First-principles data

full-Heusler TiRu₂Si(111) surface (Ru-terminated, with Si beneath) was studied in r²SCAN, where its vacuum work function equals 4.2 eV.